DFT results

[r2SCAN + spin-orbit coupling] CaSc2Te4 (space group P2/m, no. 10), mobile electrons (remark: The undoped crystal's own electrons and holes change the coefficient by 10 μV/K or more up to 10¹⁸ per cm³ at 300 K, up to 10¹⁹ at 600 K and up to 10²⁰ at 900 K, and the second set's often at heavier doping and lower temperature too. Those values hang on the gap, and on giving electrons and holes the same relaxation time. r2SCAN usually makes a gap too narrow. HSE06 gives these bands a gap of 0.54 eV): Seebeck coefficient at 300 K (doping 1e+18 per cm³) = -396 μV/K, Seebeck coefficient at 300 K (doping 1e+19 per cm³) = -268 μV/K, Seebeck coefficient at 300 K (doping 1e+20 per cm³) = -116 μV/K, Seebeck coefficient at 300 K (doping 1e+21 per cm³) = -40 μV/K
[TM] Sc2AlN3 (space group I4/mmm), -1% biaxial strain in the (001) plane: computed smallest direct gap = 0.429 eV
[r2SCAN shifted to the HSE06 gap] KTl2F7 (space group Cmmm, no. 65): onset of direct absorption at 1 per μm = 4.54 eV, computed onset above band gap = 0.59 eV, onset of direct absorption at 10 per μm = 5.25 eV, direct absorption at 589 nm = 0.00 per μm, efficiency of an ideal solar cell 0.5 μm thick by direct absorption = 0.0 %
[r2SCAN meta-GGA] LaPdAu (space group P-62m, no. 189): nearest neighbours (Pd–Au) = 2.86 Å, nearest neighbours (La–Pd) = 2.96 Å